Simulation summary

With r²SCAN with spin–orbit coupling, we obtain for electrons in Rb2LiAsO4 in Cmc21 a S (900 K, doping 1e+18 cm⁻³) of -539 μV/K, a S (900 K, doping 1e+19 cm⁻³) of -342 μV/K and a S (900 K, doping 1e+20 cm⁻³) of -160 μV/K.
Calculations on negative charge carriers (e⁻) in layered perovskite NaYTiO4 in Pbcm, #57 with HSE06 with spin–orbit coupling yield a S (900 K, doping 1e+18 cm⁻³) of -662 μV/K, a S (900 K, doping 1e+19 cm⁻³) of -464 μV/K, a S (900 K, doping 1e+20 cm⁻³) of -266 μV/K and a S (900 K, doping 1e+21 cm⁻³) of -80 μV/K.
With HSE06 with spin–orbit coupling, we obtain for negative charge carriers (e⁻) in TiGeO4 in P21/c, #14 a S (900 K, doping 1e+18 cm⁻³) of -723 μV/K, a S (900 K, doping 1e+19 cm⁻³) of -525 μV/K, a S (900 K, doping 1e+20 cm⁻³) of -332 μV/K and a S (900 K, doping 1e+21 cm⁻³) of -174 μV/K.
With HSE06, we obtain for electrons in TbOCl in P4/nmm a S (900 K, doping 1e+18 cm⁻³) of -587 μV/K, a S (900 K, doping 1e+19 cm⁻³) of -392 μV/K, a S (900 K, doping 1e+20 cm⁻³) of -222 μV/K and a S (900 K, doping 1e+21 cm⁻³) of -155 μV/K.
Calculations on negative charge carriers (e⁻) in GaGeSe in R-3m, #166 with HSE06 with spin–orbit coupling yield a S (900 K, doping 1e+18 cm⁻³) of -396 μV/K, a S (900 K, doping 1e+19 cm⁻³) of -223 μV/K and a S (900 K, doping 1e+20 cm⁻³) of -154 μV/K.
Calculations on negative charge carriers (e⁻) in silver(I) carbonate (Ag2CO3) in P21/m, #11 with HSE06 with spin–orbit coupling yield a S (900 K, doping 1e+18 cm⁻³) of -615 μV/K, a S (900 K, doping 1e+19 cm⁻³) of -418 μV/K, a S (900 K, doping 1e+20 cm⁻³) of -226 μV/K and a S (900 K, doping 1e+21 cm⁻³) of -74 μV/K.
With r²SCAN with spin–orbit coupling, we obtain for hole-type charge carriers in Ge3(PO4)F3 in P1, #1 a S (900 K, doping 1e+18 cm⁻³) of 782 μV/K, a S (900 K, doping 1e+19 cm⁻³) of 584 μV/K, a S (900 K, doping 1e+20 cm⁻³) of 386 μV/K and a S (900 K, doping 1e+21 cm⁻³) of 193 μV/K.
Calculations on negative charge carriers (e⁻) in pseudowollastonite-type strontium germanate with r²SCAN with spin–orbit coupling yield a S (900 K, doping 1e+18 cm⁻³) of -535 μV/K, a S (900 K, doping 1e+19 cm⁻³) of -339 μV/K and a S (900 K, doping 1e+20 cm⁻³) of -157 μV/K.
With HSE06 with spin–orbit coupling, we obtain for electrons in I-Cu2WS4 in I-42m a S (900 K, doping 1e+18 cm⁻³) of -772 μV/K, a S (900 K, doping 1e+19 cm⁻³) of -574 μV/K, a S (900 K, doping 1e+20 cm⁻³) of -378 μV/K and a S (900 K, doping 1e+21 cm⁻³) of -196 μV/K.
With r²SCAN with spin–orbit coupling, we obtain for negative charge carriers (e⁻) in GaAlO3 in Pna21, #33 a S (900 K, doping 1e+18 cm⁻³) of -503 μV/K, a S (900 K, doping 1e+19 cm⁻³) of -307 μV/K and a S (900 K, doping 1e+20 cm⁻³) of -132 μV/K.
Calculations on negative charge carriers (e⁻) in tetragonal CsAuI3 perovskite in I4/mmm, #139 with r²SCAN with spin–orbit coupling (remark: The undoped crystal's own electrons and holes change the coefficient by 10 μV/K or more up to 10¹⁸ per cm³ at 600 K and up to 10¹⁹ at 900 K, and the second set's often at heavier doping and lower temperature too. Those values hang on the gap, and on giving electrons and holes the same relaxation time. r2SCAN usually makes a gap too narrow. HSE06 gives these bands a gap of 0.73 eV) yield a S (900 K, doping 1e+18 cm⁻³) of -90 μV/K, a S (900 K, doping 1e+19 cm⁻³) of -227 μV/K, a S (900 K, doping 1e+20 cm⁻³) of -214 μV/K and a S (900 K, doping 1e+21 cm⁻³) of -61 μV/K.
Calculations on negative charge carriers (e⁻) in pyrargyrite (silver thioantimonite) in R3c, #161 with r²SCAN with spin–orbit coupling (remark: The undoped crystal's own electrons and holes change the coefficient by 10 μV/K or more up to 10¹⁸ per cm³ at 900 K, and the second set's often at heavier doping and lower temperature too. Those values hang on the gap, and on giving electrons and holes the same relaxation time. r2SCAN usually makes a gap too narrow. HSE06 gives these bands a gap of 1.64 eV) yield a S (900 K, doping 1e+18 cm⁻³) of -658 μV/K, a S (900 K, doping 1e+19 cm⁻³) of -472 μV/K, a S (900 K, doping 1e+20 cm⁻³) of -280 μV/K and a S (900 K, doping 1e+21 cm⁻³) of -112 μV/K.